SnSiO4 (P21, no. 4) by MACE-MPA-0 (machine-learned potential) -> volume of the conventional unit cell 188.8 Å³, number of formula units Z 2, volume per atom 15.73 Å³
Ba2YInAg2S2Se4 (C2/m, no. 12) by PBEsol -> volume of the conventional unit cell (24 atoms) 590.0 Å³
Sr5Sc12TeSe24 (P1, no. 1) by HSEsol -> volume of the conventional unit cell 1121 Å³, number of atoms in the cell 42
Ni2Se (Cmcm) by r²SCAN+rVV10 -> volume of the conventional unit cell 184.1 Å³, number of formula units Z 4, volume per atom 15.34 Å³
BaSr2Ti3O9 (P4/mmm, no. 123) by MACE-MPA-0+D3(BJ) (machine-learned potential) -> volume of the conventional unit cell (15 atoms) 184.5 Å³
ScWB2 (Amm2, no. 38) by SevenNet-l3i5 (machine-learned potential) -> volume of the conventional unit cell (Z = 2) 91.32 Å³, volume per atom 11.41 Å³
Ca2AlBiO6 (I4/m, no. 87) by SevenNet-0 (machine-learned potential) -> volume of the conventional unit cell 244.6 Å³, number of atoms in the cell 20
Tl2CaO2 (R-3m, no. 166) by HSE06 -> volume of the conventional unit cell (hexagonal axes) 300.9 Å³, number of formula units Z 3, volume per atom 20.06 Å³
YScB4 (P6/mmm, no. 191) by r²SCAN -> volume of the conventional unit cell 66.33 Å³, number of atoms in the cell 6
Sr2RuSnO6 (P4/mbm) by SevenNet-0 (machine-learned potential) -> volume of the conventional unit cell (Z = 2) 263.7 Å³
BaCuSbSe3 (P21/m) by HSE06 -> volume of the conventional unit cell (Z = 2) 330.2 Å³
CuTaO3 (R-3c) by vdW-DF2 -> volume of the conventional unit cell (hexagonal axes, Z = 6) 356.8 Å³